Crystal, Symmetry, Theory, Total magnetic moment per formula unit [Bohr magnetons]
Fe6Ge2Si, P-62m, DFT-HSE06, 16.54
ClI2La, I4/m, DFT-r2SCAN, 0.00
Ge4O9Sr, C2, DFT-r2SCAN, 0.00
Cr2FO3, Imma, r²SCAN+U, 5.00